Calculated properties

When CdHg3Te4 in No. 215 is calculated with DFT-PBEsol, the conventional cell volume is 276.2 Å³, the number of formula units Z is 1 and the volume per atom is 34.52 Å³. When Fr4NaLi3Te4 in No. 121 is calculated with DFT-r2SCAN, the unit-cell volume is 913.9 Å³, the number of atoms in the cell is 24 and the volume per atom is 38.08 Å³. We ran r2SCAN+rVV10 on IrZn2 in Cmcm and found that its unit cell volume is 161.6 Å³, its number of atoms in the cell is 12 and its volume per atom is 13.47 Å³. We ran MACE-MPA-0 (machine-learned potential) on CsRbInGaO4 in No. 82 and found that its cell volume V is 311.8 Å³ and its number of atoms in the cell is 16.